Simulation summary

[r2SCAN meta-GGA] orthorhombic Ca3Pd2Ag2 (Cmmm, orthorhombic): states at the Fermi level per eV per atom of its element (Ca 3d) = 0.36, states at the Fermi level per eV per atom of its element (Pd 4d) = 0.13, states at the Fermi level per eV per atom of its element (Ag 4d) = 0.033
[r2SCAN+U] V2O(PO4) (I41/amd): states at the Fermi level per eV per atom of its element (V 3d) = 0.19, states at the Fermi level per eV per atom of its element (P 3p) = 0.001, states at the Fermi level per eV per atom of its element (O 2p) = 0.016